Computed values

LAK gives tetragonal MnTe (space group I-4m2, no. 119) a total magnetic moment per atom of 0.00 μ_B/atom. DFT-r2SCAN predicts that tetragonal CoNi2Zn (space group I4/mmm, no. 139) has a total magnetic moment per atom of 0.70 μ_B/atom. DFT-PBEsol predicts that MnPd4CuGa2 (space group P4/mmm) (at 3 GPa) has a total magnetic moment per atom of 0.00 μ_B/atom. DFT-r2SCAN gives PbMg2O4 (space group Pbam) a total magnetic moment per atom of 0.00 μ_B/atom. SOGGA gives the monoclinic FeCo2 (001) surface (space group C2/m, no. 12) (4.0 Å thin film) a total magnetic moment per atom of 2.11 μ_B/atom. DFT-r2SCAN predicts that cubic Rb4Pa3UO12 (space group Im-3m, no. 229) has a total magnetic moment per atom of 0.05 μ_B/atom. r2SCANh predicts that LiTlZnS2 (space group I-4m2) has a total magnetic moment per atom of 0.00 μ_B/atom. r2SCAN+U predicts that triclinic Mg8V5O16 (space group P1, no. 1) has a total magnetic moment per atom of 0.00 μ_B/atom.